DFT results

orthorhombic NiPt (Pmmm); r2SCAN meta-GGA; closest Ni–Ni contact distance: 2.41 angstrom; minimum Ni–Pt interatomic distance: 2.52 angstrom; closest Pt–Pt contact distance: 2.68 angstrom
monoclinic KSb₅S₈ (Pc); r2SCAN+rVV10; minimum Sb–S interatomic distance: 2.41 angstrom; minimum K–S interatomic distance: 3.14 angstrom
Sc6Co2Bi (Immm); r2SCAN meta-GGA; closest Co–Co contact distance: 2.19 angstrom; minimum Sc–Co interatomic distance: 2.44 angstrom; minimum Sc–Bi interatomic distance: 2.95 angstrom
Rb2TlYF6 (P21/c); r2SCAN meta-GGA; minimum Y–F interatomic distance: 2.17 angstrom; minimum Tl–F interatomic distance: 2.70 angstrom; minimum Rb–F interatomic distance: 2.79 angstrom
Ca2NiSi (R3m); r2SCAN+rVV10; minimum Ni–Si interatomic distance: 2.30 angstrom; minimum Ca–Ni interatomic distance: 3.01 angstrom; minimum Ca–Si interatomic distance: 3.01 angstrom
rhombohedral BiCd₂HfO₆ (R3); r2SCAN meta-GGA; minimum Hf–O interatomic distance: 2.05 angstrom; minimum Bi–O interatomic distance: 2.20 angstrom; minimum Cd–O interatomic distance: 2.21 angstrom
La5Ir2AuIn2 (P4/mbm); r2SCAN meta-GGA; minimum La–Ir interatomic distance: 2.82 angstrom; minimum Ir–In interatomic distance: 3.04 angstrom; minimum La–Au interatomic distance: 3.26 angstrom
orthorhombic AgGeS₂ (Pmn2₁); r2SCAN meta-GGA; minimum Ge–S interatomic distance: 2.21 angstrom; minimum Ag–S interatomic distance: 2.52 angstrom
orthorhombic Bi(TeO₃)F (Pca2₁); r2SCAN meta-GGA; minimum Te–O interatomic distance: 1.89 angstrom; minimum Bi–O interatomic distance: 2.24 angstrom; minimum Bi–F interatomic distance: 2.33 angstrom
monoclinic Pt₂Zn₃ (C2/m); r2SCAN meta-GGA; closest Zn–Zn contact distance: 2.54 angstrom; minimum Pt–Zn interatomic distance: 2.57 angstrom
Zr3Co2IrGa3 (P-62m); r2SCAN meta-GGA; minimum Ir–Ga interatomic distance: 2.57 angstrom; minimum Co–Ga interatomic distance: 2.58 angstrom; minimum Zr–Co interatomic distance: 2.73 angstrom
orthorhombic Ca₂NiC₄ (Ibam); r2SCAN meta-GGA; closest C–C contact distance: 1.28 angstrom; minimum Ni–C interatomic distance: 2.00 angstrom; minimum Ca–C interatomic distance: 2.54 angstrom
trigonal Ti₆Sb₂N (P-3m1); r2SCAN meta-GGA; minimum Ti–N interatomic distance: 2.07 angstrom; minimum Ti–Sb interatomic distance: 2.94 angstrom
orthorhombic Pd₆PtIn₂ (Fmmm); r2SCAN meta-GGA; closest Pd–Pd contact distance: 2.69 angstrom; minimum Pd–In interatomic distance: 2.72 angstrom; minimum Pd–Pt interatomic distance: 2.80 angstrom
tetragonal Sc₅Mg₂Rh₂Pd (P4/mbm); r2SCAN meta-GGA; minimum Sc–Rh interatomic distance: 2.61 angstrom; minimum Sc–Pd interatomic distance: 2.86 angstrom; minimum Mg–Rh interatomic distance: 2.98 angstrom
orthorhombic ScMo₃B₄ (Amm2); r2SCAN meta-GGA; closest B–B contact distance: 1.84 angstrom; minimum Mo–B interatomic distance: 2.32 angstrom; minimum Sc–B interatomic distance: 2.39 angstrom